First-principles data

DFT-PBEsol gives an IrNTi₃(121) slab (No. 74) a work function Φ of 2.90 eV.
DFT-PBEsol predicts that a Co₂Rh(203) slab (No. 62) has a work function Φ of 5.06 eV.
DFT-r2SCAN predicts that a CuFeSb(001) slab (No. 129) (Sb-terminated, with Cu beneath) has a work function Φ of 4.70 eV.
DFT-r2SCAN predicts that a MoTaW₂(101) slab (No. 71) (terminated by a half layer of Mo, with W beneath) has a work function Φ of 3.87 eV.
DFT-r2SCAN gives a sheet of cobalt(II) selenide (two layers, turned 180°, Se over Co) a work function Φ of 4.52 eV.
HSEsol gives a CrB-type titanium monoboride(100) slab (4.9 Å film) a work function Φ of 3.97 eV.
DFT-r2SCAN gives the (110) surface of La5Ru2Sn (I4/mcm) (ending in Ru over 2 La) a work function Φ of 2.98 eV.
DFT-r2SCAN gives a CuMg₄Rh(100) slab (No. 97) (terminated by 2 Mg, with 2 Mg beneath) a work function Φ of 3.52 eV.
DFT-r2SCAN gives a CaSn₃(110) slab (No. 221) (terminated by 2 Sn, with CaSn beneath) a work function Φ of 4.17 eV.
DFT-r2SCAN predicts that a DyIn₅Rh(100) slab (No. 123) (DyRhIn₂-terminated, with 3 In beneath) has a work function Φ of 4.09 eV.
DFT-PBEsol gives an Ag₈Al₃(100) slab (No. 12) (8.8 Å film) a work function Φ of 4.30 eV.
r²SCAN+rVV10 predicts that a trivanadium pentoxide(100) slab (No. 63) has a work function Φ of 3.99 eV.
DFT-r2SCAN predicts that an AlGa₂Zr(100) slab (No. 139) has a work function Φ of 4.05 eV.
DFT (LDA) gives a MgPt₂Y(110) slab (No. 225) (4.7 Å film) a work function Φ of 3.16 eV.
DFT-r2SCAN predicts that a rock-salt tin arsenide(100) slab has a work function Φ of 4.28 eV.
DFT-r2SCAN predicts that a NbW₅(110) slab (No. 65) (W-terminated, with W, W, W and W beneath) has a work function Φ of 4.23 eV.
DFT-r2SCAN predicts that a NiPZr₂(101̄) slab (No. 11) (terminated by 2 Zr, with NiP beneath) has a work function Φ of 3.05 eV.
DFT-r2SCAN predicts that the (100) surface of CaPd4Ag (F-43m) (ending in half a plane of Ag over 2 Pd) has a work function Φ of 4.48 eV.
DFT-r2SCAN gives a CoTi₄Zr(110) slab (No. 123) (4.2 Å film) a work function Φ of 3.96 eV.
DFT-r2SCAN predicts that a BaMn₂Sn₂(103) slab (No. 139) (Mn-terminated, with Sn beneath) has a work function Φ of 3.76 eV.
DFT-r2SCAN gives an Al₁₉Co₈Li₉(112̄4) slab (No. 162) (no spin) a work function Φ of 3.78 eV.
DFT-r2SCAN gives an Ir₂PRu₂Si₃(201̄) slab (No. 14) a work function Φ of 4.85 eV.
DFT-r2SCAN gives the (001) surface of ScNiSi3 (Cmmm) (ending in NiSi2 over ScSi) a work function Φ of 5.22 eV.
r²SCAN+SOC gives a CuPd₂Sc₃(101̄0) slab (No. 164) (4.0 Å film) a work function Φ of 3.13 eV.
DFT-r2SCAN predicts that the (120) surface of Ge7Si9 (P1) (ending in Ge3Si5 over Ge4Si4) has a work function Φ of 4.77 eV.
vdW-DF-cx predicts that a NbSi(001) slab (No. 198) (10.0 Å film) has a work function Φ of 4.17 eV.
DFT-r2SCAN predicts that an AlOSc₃(110) slab (No. 221) (terminated by a half layer of Sc, with ScAlO beneath) has a work function Φ of 2.82 eV.
DFT-r2SCAN predicts that the (110) surface of GaSi64 (P-43m) (ending in half a plane of Si over 16 Si and 16 Si) has a work function Φ of 5.07 eV.
DFT-r2SCAN gives the (11-21) surface of YPdIn (P-62m) (ending in PdIn over Y) a work function Φ of 4.05 eV.
DFT-r2SCAN predicts that an AuGdSn(101̄2) slab (No. 186) (terminated by a half layer of Au, with Sn beneath) has a work function Φ of 3.56 eV.
DFT-r2SCAN predicts that a BeRu₃(0001) slab (No. 194) has a work function Φ of 5.00 eV.
DFT-r2SCAN gives a hexagonal vanadium disilicide(0001) slab a work function Φ of 4.05 eV. In the lab, VSi2 (P6222) shows a work function of 3.2 eV (298 K).